Calculated properties

- Mg₃W₄Se₈Br₆ (P312): HSE calculated band gap E_g 2.03 eV
- WV₂ (Fd3̄m): PET-MAD-S 1.6 (machine-learned potential) formation energy 0.00 eV per atom
- Mg3Ni2Ga2O8 (C2/m): r2SCAN+U largest atomic magnetic moment 1.65 μ_B, magnetization 0.00 T, ferromagnetic stabilization energy relative to the lowest competing magnetic order -125.5 meV per magnetic atom
- Sr₂Lu₂S₅ (Amm2): r2SCAN+rVV10 formation energy -2.38 eV per atom
- Th2Re3Tc (P63/mmc): isotropic Eliashberg theory in PBEsol superconducting critical temperature T_c from the isotropic Eliashberg equations 2.0 K
- ordered Ba₀.₅Sr₀.₅O (P4/mmm), (110) facet, 10.9 Å film: PBE+D4 E_vac − E_CBM 1.12 eV
- Cs2Cd3Se4 (Ibam): r2SCAN+rVV10 net magnetization 0.00 μB per atom
- CsCl-type TiRe: GGA-PBEsol logarithmic average phonon frequency ω_log 19.7 meV, λ × mean-squared phonon energy 176 meV²